Compound	Space group	Case	Functional	Remark	Result
Pt on CdSe(0001)	-	-	r²SCAN	-	interface energy per unit area 0.801 J m-2
Ga1 In1 O4 Zn1	R3m	Nb substitutional on Zn (Nb_Zn)	r²SCAN with HSE06 band edges	further charges may be stable	triple donor level (3+/2+) above Ev 2.37 eV
Ca1 Mg5 Sb4	P-3m1	absolute temperature 300 K	r²SCAN+rVV10	-	phononic part of the thermal conductivity 1.8 W/(m·K); lattice contribution to thermal conductivity in the isotopically pure limit 1.8 W/(m·K); lattice thermal conductivity κL for 100 nm grains 1.3 W/(m·K); lattice thermal diffusivity 1.2 mm²/s; heat capacity at constant volume (Cv) 1.45 MJ/(m³ K); heat-capacity-weighted mean anharmonic linewidth relative to frequency (%) 3.8
As1 Ga1 S4	P2_1/c	-	r²SCAN+rVV10	-	hole density-of-states effective mass 3.6 m0; effective density of states in the valence band at 300 K 1.7e+20 per cm³; E(VB) − E(VB−1) 0.13 eV
stannite Cu2ZnGeS4	-	-	r²SCAN	-	Frohlich constant for electrons 0.228; stabilisation energy of the electron polaron 8.4 meV; electron polaron mass 0.19 m0; Fröhlich polaron coupling constant for holes 0.448; binding energy of the hole polaron 17 meV; hole effective mass including the polaron correction 0.75 m0
As1 La4 P1 S2	P2/m	-	r²SCAN+rVV10	-	absorptive part of the interband relative permittivity at 0.5 eV 3.3; absorptive part of the interband relative permittivity at 0.75 eV 1.1; absorptive part of the interband relative permittivity at 1 eV 0.50; absorptive part of the interband relative permittivity at 1.25 eV 0.29; absorptive part of the interband relative permittivity at 1.5 eV 0.25; absorptive part of the interband relative permittivity at 2 eV 0.87
PdPtSi2	P21/m	-	r²SCAN	-	Drude plasma frequency 4.94 eV; rms Fermi velocity ⟨v_F²⟩^(1/2) 7.64 ×10⁵ m/s; electrical resistivity times electron MFP 16.0 ×10⁻¹⁶ Ω m²; smallest intraband plasma frequency 4.32 eV; plasma frequency along the direction where it is highest 5.36 eV; product of bulk resistivity and mean free path (ρ0λ) along the optimal axis 13.5 ×10⁻¹⁶ Ω m²
ZnMnSnO4	P4122	-	r²SCAN+U	-	dNN(Sn–O) 2.04 Å; dNN(Mn–O) 2.05 Å; dNN(Zn–O) 2.06 Å
MnPdCu14	Amm2	-	r²SCAN	-	net magnetization 0.0 Bohr magnetons per atom
Ta2GeC	P63/mmc	-	PBEsol	without LO-TO splitting	highest optical phonon frequency at Γ 659 cm^-1
In1 Mg4 Pd1 Pt2	R-3m	with the lattice vectors of Mg4Pt2PdAg	HSE06	-	DOS within ~0.2 eV of EF 0.281 states/eV per atom
La2 Mn2 O7 Sr1	I4/mmm	-	r²SCAN+U	-	local magnetic moment on Mn 3.45 Bohr magnetons
Ag1 Ga1 Mg1 Te3	C222_1	(100) facet	r²SCAN+rVV10	-	surface energy γ 0.5 J m-2
Ga2 Hf2 W1	P4/mbm	-	r²SCAN	-	absorption cross section per particle volume (C_abs/V) for a small sphere immersed in water, 400 to 700 nm 12 μm²/μm³; absorption cross section per particle volume (C_abs/V) for a small sphere immersed in water, 700 to 1350 nm 7.2 μm²/μm³
CaCuAs	P63/mmc	Ge on As's site, in the growth that favours it most	r²SCAN with HSE06 band edges	-	defect formation enthalpy with the Fermi energy at midgap -0.29 eV
Cs3 Ge4 Na1	Cmcm	-	r²SCAN	-	b-axis electron effective mass 0.40 m0; me*[100] 0.46 m0; effective electron mass in the c direction 0.51 m0
Sr5MoN5	C2/m	-	HSE06	-	calculated Eg^dir 0.76 eV; calculated electronic band gap Eg with SOC included 0.60 eV
Al2 Ba1 S6 Sn1	C2/c	absolute temperature 300 K	r²SCAN+rVV10	-	κL ∥ a (within one 100 nm grain) 1.1 W/(m·K); κL ∥ b (within one 100 nm grain) 1.1 W/(m·K); κL along c in a single 100 nm grain 1.7 W/(m·K)
CoAuS2	P2/c	-	r²SCAN shifted to the HSE06 gap	-	n (λ = 589 nm, E at 33° to c) 4.43; refractive index at 589 nm in a direction 41° from the a axis 4.91; refractive index along the b axis at 589 nm 4.67
Ag1 O3 Te1	P2_1/m	-	r²SCAN	-	maximum polar-mode LO frequency ωLO 765 cm^-1
Ir1 Ni1 V6	Pm-3	-	OFR2	-	ΔEf -0.3 eV per atom
Ta8MnMo	P-1	at 7.5 GPa	MACE-MPA-0 (machine-learned potential)	-	lowest zone-center optical phonon frequency (negative if imaginary) 105.0 cm^-1
Mn1 O5 Ti2	C2/c	absolute temperature 300 K	r²SCAN+U	-	phonon frequency at 50% of cumulative κ_lat (grain size 100 nm) 94 cm^-1; phonon frequency at 90% of cumulative κ_lat (grain size 100 nm) 299 cm^-1
La6 Mo1 O12	R-3	-	PBEsol	doubtful	electron effective mass m* 4.88 m0